DFT results

Task: estimate the DFT (PBEsol) result for RhNi₇ (space group Fm3̄m) (-2.4% biaxial strain in the (001) plane, other dimensions held).
Answer: energy relative to the unstrained cell 21.97 meV/atom and mean in-plane stress, positive in tension -13.73 GPa

Q: What does DFT (PBEsol) give for Ga4AlBN6 (space group R3) (-1% uniaxial strain along [0001])?
A: The energy relative to the unstrained cell is 1.157 meV/atom and the uniaxial stress, positive in tension is -3.638 GPa.

Task: estimate the MACE-MPA-0 (machine-learned potential) result for bcc K (-2% biaxial strain in the (001) plane).
Answer: energy relative to the unstrained cell 0.502 meV/atom and mean in-plane stress, positive in tension -0.038 GPa

Q: What does PET-OMat-S+D3(BJ) (machine-learned potential) give for In₄BNP₄ (space group R3m) (-3.6% uniaxial strain along [0001])?
A: The energy relative to the unstrained cell is 12.56 meV/atom and the uniaxial stress, positive in tension is -5.340 GPa.

Q: What does DFT-LDA give for In₂BiSbSe₄ (space group P2/m) (+1.6% biaxial strain in the (001) plane)?
A: The energy relative to the unstrained cell is 3.002 meV/atom and the mean in-plane stress, positive in tension is 1.151 GPa.

Q: What does PET-OMat-S (machine-learned potential) give for Li₂MgNi₃H₉ (space group P3̄m1) (+3% biaxial strain in the (0001) plane)?
A: The energy relative to the unstrained cell is 6.636 meV/atom and the mean in-plane stress, positive in tension is 4.804 GPa.

Q: What does r2SCAN meta-GGA give for In4AlPAs4 (space group R3m) (-3% uniaxial strain along [11-20])?
A: The energy relative to the unstrained cell is 6.870 meV/atom and the uniaxial stress, positive in tension is -2.772 GPa.

Task: estimate the SevenNet-0 (machine-learned potential) result for ZrSnSe2S2 (space group P-4) (+1.6% biaxial strain in the (110) plane).
Answer: energy relative to the unstrained cell 0.899 meV/atom and mean in-plane stress, positive in tension 0.277 GPa